PdSn4 in P4/nbm was studied in r2SCAN, where its average Bader charge of Pd equals -0.79 e and its average Bader charge of Sn equals 0.20 e.
Within r2SCAN+D3(BJ), C6H16CoN10O8 in P-1, #2 (ε_biax = +1.2% in the (001) plane) is found to have a magnetization M of 0.07 Bohr magnetons per atom.